Formula & Space group & Theory & Volume [Å³ per atom] \\
\hline
Na$_{2}$SiTe$_{3}$ & P-1 & r2SCAN+rVV10 & 31 \\
Pd$_{2}$CuIn & P-6m2 & r²SCAN & 16 \\